DFT results

trigonal CsHgBr3 (P3121, trigonal)
functional: r2SCAN+rVV10
mean electron effective mass: 0.51 electron masses

monoclinic ordered Pd5Zn0.5Hg0.5 (C2/m, monoclinic)
functional: optB86b-vdW
density of states within about 0.4 eV of the Fermi level: 1.197 states/eV per atom